DFT results

MACE-MPA-0 (machine-learned potential) run on Ga4Al2AsSb5 (space group C2) finished: VRH shear modulus G = 26.38 GPa, polycrystalline Young's modulus (Hill) = 67.53 GPa, Voigt-Reuss-Hill Poisson ratio ν_VRH = 0.280, Vickers hardness HV from an empirical formula = 3.983 GPa, polycrystalline longitudinal elastic wave velocity vl = 4.196 km s⁻¹, isotropic aggregate VS = 2.319 km s⁻¹
PET-OMat-S (machine-learned potential) run on tetragonal Ni2Ce3O6 (space group I4/mmm, tetragonal) finished: VRH shear modulus G = 51.01 GPa, polycrystalline Young's modulus (Hill) = 136.1 GPa, c11 = 274.7 GPa, c12 = 115.3 GPa, c13 = 56.76 GPa, c33 = 237.9 GPa